DFT results

Task: estimate the PBE result for cubic Cs₂MnVBr₆ (#225).
Answer: unit cell volume 1257 Å³ and number of atoms in the cell 40

Q: What does LDA give for rhombohedral NiFe (#166)?
A: The unit cell volume (hexagonal axes, 6 atoms) is 61.76 Å³.

Q: What does r2SCAN give for Sr5(PO4)3F (P63/m)?
A: The unit cell volume is 597.7 Å³ and the number of atoms in the cell is 42.

Q: What does r2SCAN+rVV10 give for triclinic SnTaS₃ (#1)?
A: The unit cell volume is 676.8 Å³ and the number of atoms in the cell is 30.

Task: estimate the GFN1-xTB (tight binding) result for rhombohedral Ga₄Al₃N₂As₅ (#160).
Answer: unit cell volume (hexagonal axes) 836.6 Å³ and number of atoms in the cell 42

Q: What does PBEsol give for cubic Ir₄N (#221)?
A: The unit cell volume (5 atoms) is 65.47 Å³.

Q: What does r2SCAN give for trigonal LuF₃ (lutetium fluoride) (#164)?
A: The unit cell volume (Z = 1) is 55.27 Å³ and the volume per atom is 13.82 Å³.

Q: What does HSE06 give for hexagonal YCu₂Al₃ (#191)?
A: The unit cell volume is 99.93 Å³ and the number of atoms in the cell is 6.

Q: What does EAM (force field) give for orthorhombic TiW₆ (#69)?
A: The unit cell volume (28 atoms) is 450.5 Å³.

Task: estimate the optB88-vdW result for rhombohedral Sr₂Cu₃Ge (#166).
Answer: unit cell volume (hexagonal axes) 363.4 Å³ and number of formula units Z 3

Task: estimate the HSE12s result for Pd3Se4 (C2/m).
Answer: unit cell volume 272.3 Å³ and number of atoms in the cell 14

Task: estimate the PBEsol result for Sc3In3SnSe8 (R-3m).
Answer: unit cell volume (hexagonal axes, 45 atoms) 1148 Å³